Computed values

Sr2Hf3O8 in C2/m
functional: r²SCAN
hole Frohlich coupling: 5.74
mean longitudinal polar phonon: 68 meV

KLaTiO4 in P4/nmm
functional: r²SCAN
hole Frohlich coupling: 9.27
mean longitudinal polar phonon: 64 meV